DFT results

According to DFT-r2SCAN, rhombohedral Ca₃Ag₄ in R-3 has a unit cell volume (hexagonal axes) of 1022 Å³, a number of formula units Z of 6 and a volume per atom of 24.34 Å³.
According to r²SCAN+U, monazite-type CeVO4 in P21/c has a unit cell volume of 326.2 Å³, a number of formula units Z of 4 and a volume per atom of 13.59 Å³.
According to r²SCAN+rVV10, trigonal LaGdSi₂I₂ in P3m1 has a unit cell volume of 174.7 Å³ and a number of atoms in the cell of 6.
According to DFT-r2SCAN, orthorhombic La₂MnGe₄ in Amm2 has a unit cell volume (14 atoms) of 321.2 Å³.
At the r²SCAN+rVV10 level, orthorhombic ScZrSb₂ in Pmma shows a unit cell volume of 203.8 Å³ and a number of atoms in the cell of 8.
According to r²SCAN+rVV10, β-HfMo₂O₈ has a unit cell volume (Z = 4) of 559.9 Å³.
According to DFT-r2SCAN, triclinic CaHf₇O₁₅ in P1 has a unit cell volume (46 atoms) of 536.8 Å³ and a volume per atom of 11.67 Å³.
At the DFT-r2SCAN level, cubic Li₇AsO₂ in Fd-3m shows a unit cell volume of 867.2 Å³ and a number of atoms in the cell of 80.